Simulation summary

Calculations on interstitial Te in rock-salt PbTe [Fm-3m] (in the growth that favours it most) with r2SCAN+rVV10 with HSE06 band edges (remark: further charges may be stable) yield a formation energy with Fermi level at valence band top (charge +2) of 1.74 eV, a formation energy with Fermi level at valence band top (charge +1) of 1.96 eV, a formation energy with Fermi level at valence band top (charge 0) of 2.12 eV and a formation energy with Fermi level at valence band top (charge -2) of 4.64 eV.

Calculations on Cuᵢ in beta-MgSO₄ (under the most favorable growth conditions for the defect) with r2SCAN with HSE06 band edges (remark: further charges may be stable) yield a formation energy with Fermi level at valence band top (charge +2) of -3.53 eV, a formation energy with Fermi level at valence band top (charge +1) of -1.59 eV, a formation energy with Fermi level at valence band top (charge 0) of 5.06 eV and a formation energy with Fermi level at valence band top (charge -1) of 10.00 eV.

Calculations on O_S in AsS [Pbcn, No. 60] (Wyckoff position 8d at (0.11, 0.39, 0.54), chemical potential limit that minimizes the defect formation energy) with r2SCAN+rVV10 with HSE06 band edges yield a formation energy with Fermi level at valence band top (charge 0) of 0.34 eV and a formation energy with Fermi level at valence band top (charge -2) of 3.12 eV.

With r2SCAN with HSE06 band edges, we obtain for Sr_Ag in AgScSe₂ [P3̄m1, No. 164] (under the most favorable growth conditions for the defect) a formation energy with Fermi level at valence band top (charge +1) of 0.39 eV and a formation energy with Fermi level at valence band top (charge 0) of 1.90 eV.

Calculations on N_Ga in La₂GaN₃ [C2/c, No. 15] (reservoirs: phases into which the host would decompose) with r2SCAN with HSE06 band edges yield a formation energy with Fermi level at valence band top (charge +2) of 2.34 eV, a formation energy with Fermi level at valence band top (charge +1) of 4.13 eV and a formation energy with Fermi level at valence band top (charge 0) of 4.86 eV.

Calculations on Tb on Sm's site in Sm2O2(CN2) [P-3m1] (in the growth that favours it most) with r2SCAN with HSE06 band edges yield a formation energy with Fermi level at valence band top (charge 0) of 0.01 eV, a formation energy with Fermi level at valence band top (charge -1) of 4.83 eV and a formation energy with Fermi level at valence band top (charge -2) of 9.87 eV.

With r2SCAN with HSE06 band edges, we obtain for N_O in Sr₂Ti₃O₈ [C2/m, No. 12] (4i, frac. coords. 0.09 0 0.4, growth conditions minimizing the defect's E_form) a formation energy with Fermi level at valence band top (charge +3) of -2.53 eV, a formation energy with Fermi level at valence band top (charge +2) of -1.12 eV, a formation energy with Fermi level at valence band top (charge 0) of 2.76 eV and a formation energy with Fermi level at valence band top (charge -1) of 4.23 eV.

With r2SCAN with HSE06 band edges, we obtain for F_Se in Ag₂Ga₂SeS₃ [C2, No. 5] (under the most favorable growth conditions for the defect) a formation energy with Fermi level at valence band top (charge +1) of 0.18 eV and a formation energy with Fermi level at valence band top (charge -1) of 3.30 eV.

With r2SCAN+rVV10 with HSE06 band edges, we obtain for Te vacancy in CaLaAgTe3 [P21/m] (site 2e at 0.75 0.25 1.0, in the growth that favours it most) (remark: further charges may be stable) a formation energy with Fermi level at valence band top (charge +2) of 1.37 eV, a formation energy with Fermi level at valence band top (charge +1) of 1.83 eV and a formation energy with Fermi level at valence band top (charge 0) of 2.37 eV.

With r2SCAN with HSE06 band edges, we obtain for V_Mg in MgCdO₂ [R3m, No. 160] (under the most favorable growth conditions for the defect) a formation energy with Fermi level at valence band top (charge +2) of 3.25 eV, a formation energy with Fermi level at valence band top (charge +1) of 3.50 eV, a formation energy with Fermi level at valence band top (charge -1) of 4.71 eV and a formation energy with Fermi level at valence band top (charge -2) of 6.32 eV.

Calculations on V_Ca in CaTiSiO₅ [C2/c, No. 15] (under the most favorable growth conditions for the defect) with r2SCAN with HSE06 band edges yield a formation energy with Fermi level at valence band top (charge +1) of 2.67 eV, a formation energy with Fermi level at valence band top (charge 0) of 4.21 eV, a formation energy with Fermi level at valence band top (charge -1) of 5.09 eV and a formation energy with Fermi level at valence band top (charge -2) of 6.35 eV.

With r2SCAN with HSE06 band edges, we obtain for Mo on Y's site in Y2MoO3(SeO3)3 [P-1] (site 2i at 0.2 0.18 0.17, in the growth that favours it most) a formation energy with Fermi level at valence band top (charge +3) of -1.96 eV, a formation energy with Fermi level at valence band top (charge +2) of -0.83 eV, a formation energy with Fermi level at valence band top (charge 0) of 3.48 eV, a formation energy with Fermi level at valence band top (charge -1) of 6.78 eV and a formation energy with Fermi level at valence band top (charge -2) of 10.78 eV.

Calculations on Mgᵢ in MgO (under the most favorable growth conditions for the defect) with r2SCAN with HSE06 band edges (remark: further charges may be stable) yield a formation energy with Fermi level at valence band top (charge +2) of -0.87 eV.

With r2SCAN with HSE06 band edges, we obtain for Mg_Ga in InGa₇N₈ [Cm, No. 8] (2a site (0.09, 0, 0.67), in equilibrium with the host's decomposition products) (remark: further charges may be stable) a formation energy with Fermi level at valence band top (charge 0) of 1.69 eV and a formation energy with Fermi level at valence band top (charge -1) of 1.89 eV.

Calculations on In_Cd in AgCd₂GaS₄ [I4̄2m, No. 121] (under the most favorable growth conditions for the defect) with r2SCAN with HSE06 band edges yield a formation energy with Fermi level at valence band top (charge +1) of -1.13 eV, a formation energy with Fermi level at valence band top (charge 0) of 0.94 eV and a formation energy with Fermi level at valence band top (charge -1) of 3.81 eV.

Calculations on Ga_Sn in rutile SnO₂ [P4₂/mnm, No. 136] (under the most favorable growth conditions for the defect) with r2SCAN with HSE06 band edges (remark: further charges may be stable) yield a formation energy with Fermi level at valence band top (charge +1) of 2.13 eV, a formation energy with Fermi level at valence band top (charge 0) of 2.10 eV and a formation energy with Fermi level at valence band top (charge -1) of 3.05 eV.